BiYCaSrO₆ (P222)
functional: DFT-r2SCAN
volume per atom: 14.5 A^3/atom

antimony sulfide (C2/m), Te incorporated on the Sb sublattice, site 4i at 0.01 0 0.29
functional: r2SCAN+rVV10 with HSE06 band edges
spectral width of the emission at T = 300 K (h⁺ capture, initial q = -3): 0.31 eV